DFT results

Formula, Symmetry, Theory, Remark, Result
NbMoGe2, Imm2, r2SCAN+SOC, -, unit cell volume (Z = 2) 135.9 Å³
baddeleyite TiO2, -, GGA-PBE, -, conventional cell volume (12 atoms) 119.5 Å³
CaCoGe, P4/nmm, r²SCAN, -, unit cell volume 114.5 Å³; number of formula units Z 2
Ti2Sn3O10, Cmmm, MACE-MPA-0 (machine-learned potential), -, unit cell volume 707.6 Å³; number of atoms in the cell 60
rock-salt SnAs, Fm-3m, r²SCAN, -, unit cell volume (Z = 4) 190.1 Å³
Hf4GaC2, Cmcm, r²SCAN, -, unit cell volume (Z = 4) 440.2 Å³; volume per atom 15.72 Å³
NiCu2, Cmcm, r²SCAN, -, conventional cell volume 132.7 Å³; number of atoms in the cell 12; volume per atom 11.06 Å³
wurtzite CdO, P6_3mc, SCAN, -, conventional cell volume 65.35 Å³; number of formula units Z 2
SnMoSe4, P3m1, rev-vdW-DF2, -, cell volume (6 atoms) 140.4 Å³
Ca2AuAs, Fm-3m, GGA-PBEsol, -, volume of the unit cell (Z = 4) 364.2 Å³
Zr4ZnAlC2, P-6m2, r²SCAN, -, unit cell volume 137.9 Å³; number of formula units Z 1
SnGeTe2, R3m, GGA-PBEsol, -, volume of the unit cell (hexagonal axes) 685.4 Å³; number of formula units Z 6; volume per atom 28.56 Å³
Au3In20CrSe32, Fmm2, r2SCAN+rVV10, -, unit cell volume 6306 Å³; number of atoms in the cell 224
SnAsGe2, Pmm2, GGA-PBEsol, -, cell volume V (Z = 1) 83.31 Å³
KPbNbTcO6, P4mm, r²SCAN, -, unit-cell volume (10 atoms) 127.3 Å³
ScFeC2, Amm2, HSE03, doubtful, unit cell volume 86.41 Å³; number of atoms in the cell 8
TaV2Si6, C222, r²SCAN, -, unit cell volume 237.7 Å³; number of formula units Z 2
CsRbS, P4_2/mmc, r²SCAN, -, unit cell volume (6 atoms) 255.3 Å³; volume per atom 42.55 Å³
GeF2, P41212, GGA-PBEsol, -, unit-cell volume (Z = 4) 192.3 Å³
Ta4Te5Se3, Cm, HSE06+D3(BJ), -, volume of the conventional unit cell 550.6 Å³; number of formula units Z 2
In2Ga4AlAs7, R3m, PET-OMAD-S (machine-learned potential), -, "unit cell volume (hexagonal axes, 42 atoms) 1021 Å³"
Sn2SiGeO8, Pmmm, SevenNet-0+D3(BJ) (machine-learned potential), -, conventional cell volume (12 atoms) 127.8 Å³
C4H4S2, P2_1, r2SCAN+D3(BJ), -, unit cell volume 278.6 Å³; number of atoms in the cell 20
Lu2NiRhO6, P2_1/c, HSE06, -, volume of the unit cell 218.4 Å³; number of atoms in the cell 20